DFT results

compound & symmetry & theory & maximum first-shell bond length around boron [angstrom] \\
\hline
chromium iron cobalt boride (Cr6FeCoB4) & Amm2 & r2SCAN meta-GGA & 2.194 \\